When Ag₂BaF₈Si (P2/m) is calculated with DFT (r2SCAN) (remark: has imaginary modes), the minimum phonon frequency (negative if imaginary) is -19 cm^-1, the frequency of the highest phonon mode is 786 cm^-1 and the highest zone-centre LO frequency is 783 cm^-1.

We ran DFT (r2SCAN) on GaCr3S5 (P1) (remark: has imaginary modes) and found that its minimum phonon frequency (negative if imaginary) is -39 cm^-1, its frequency of the highest phonon mode is 392 cm^-1 and its highest zone-centre LO frequency is 387 cm^-1.